vdW-DF-C09 gives In1 Sb1 Se3 [C2/m, monoclinic] a unit cell volume of 521.8 Å³ and a number of atoms in the cell of 20.

rigid-ion Morse (force field) gives rock-salt BaO a volume of the conventional unit cell (Z = 4) of 166.5 Å³.

LDA predicts that Ir4 Nb1 [I4/m, tetragonal] has a cell volume V of 144.0 Å³ and a number of formula units Z of 2.

PBE+D3(BJ) gives Bi2 Sc2 Se3 Te3 [Cm, monoclinic] a unit cell volume of 570.6 Å³ and a number of formula units Z of 2.